We ran r2SCAN with HSE06 band edges on O incorporated on the N sublattice (ON) in Th3P4-type trihafnium tetranitride (remark: further charges may be stable) and found that its transition level above valence band (+1/0) is 1.94 eV and its transition level below conduction band (+1/0) is 0.00 eV.